## ScAuS2 (R-3m, #166), temperature: 300, grain: 20
Boltzmann equation in PET-MAD, on a structure that the potential relaxed and DFT didn't results
mean lattice thermal conductivity κL at 300 K (BTE, machine learning potential): 8.62 W/(m K)
κph at 300 K along the most thermally conductive direction, from the BTE using a machine learning potential (MLP): 10.06 W/(m K)
lattice thermal conductivity along the least conductive direction at 300 K (BTE, machine-learned potential): 7.90 W/(m K)
MLIP-based Boltzmann-transport lattice thermal conductivity anisotropy (highest/lowest direction) at 300 K: 1.27
isotopically pure mean κL at 300 K (MLIP, BTE): 8.64 W/(m K)
MLIP-BTE average phonon linewidth normalized by frequency at 300 K: 1.53 %

## WBSe3 (P-3m1), temperature: 300
Boltzmann equation in PET-MAD, on a structure that the potential relaxed and DFT didn't results
mean lattice thermal conductivity κL at 300 K (BTE, machine learning potential): 44.02 W/(m K)
isotopically pure mean κL at 300 K (MLIP, BTE): 60.33 W/(m K)
MLIP-BTE average phonon linewidth normalized by frequency at 300 K: 0.27 %
off-diagonal share of the lattice thermal conductivity at 300 K in an MLIP-based BTE calculation: 0.27 %
fraction of the scattering of heat-carrying phonons arising from four-phonon (4ph) processes at 300 K in a Boltzmann transport calculation with a machine learning interatomic potential (MLIP): 3.7 %
Λ at κ_cum/κL = 0.5 (MLP-based phonon BTE, 300 K): 128.4 nm

## scandium oxide (Ia-3, #206), temperature: 300
Boltzmann equation in PET-MAD, on a structure that the potential relaxed and DFT didn't results
mean lattice thermal conductivity κL at 300 K (BTE, machine learning potential): 12.63 W/(m K)
κph at 300 K along the most thermally conductive direction, from the BTE using a machine learning potential (MLP): 12.63 W/(m K)
lattice thermal conductivity along the least conductive direction at 300 K (BTE, machine-learned potential): 12.63 W/(m K)
MLIP-based Boltzmann-transport lattice thermal conductivity anisotropy (highest/lowest direction) at 300 K: 1.00
isotopically pure mean κL at 300 K (MLIP, BTE): 12.64 W/(m K)
MLIP-BTE average phonon linewidth normalized by frequency at 300 K: 1.30 %
measured: thermal conductivity = 16.5 W/(m K) (bixbyite, 303 K, undoped)

## CaLiN (Pnma, #62), temperature: 300
Boltzmann equation in PET-MAD, on a structure that the potential relaxed and DFT didn't results
mean lattice thermal conductivity κL at 300 K (BTE, machine learning potential): 5.68 W/(m K)
κph at 300 K along the most thermally conductive direction, from the BTE using a machine learning potential (MLP): 6.83 W/(m K)
lattice thermal conductivity along the least conductive direction at 300 K (BTE, machine-learned potential): 4.80 W/(m K)
MLIP-based Boltzmann-transport lattice thermal conductivity anisotropy (highest/lowest direction) at 300 K: 1.42
isotopically pure mean κL at 300 K (MLIP, BTE): 5.74 W/(m K)
MLIP-BTE average phonon linewidth normalized by frequency at 300 K: 2.56 %

## Sn7BaS8 (Cm, #8), temperature: 300
Boltzmann equation in PET-MAD, on a structure that the potential relaxed and DFT didn't results
mean lattice thermal conductivity κL at 300 K (BTE, machine learning potential): 0.92 W/(m K)
κph at 300 K along the most thermally conductive direction, from the BTE using a machine learning potential (MLP): 1.29 W/(m K)
lattice thermal conductivity along the least conductive direction at 300 K (BTE, machine-learned potential): 0.46 W/(m K)
MLIP-based Boltzmann-transport lattice thermal conductivity anisotropy (highest/lowest direction) at 300 K: 2.82
isotopically pure mean κL at 300 K (MLIP, BTE): 0.92 W/(m K)
MLIP-BTE average phonon linewidth normalized by frequency at 300 K: 4.99 %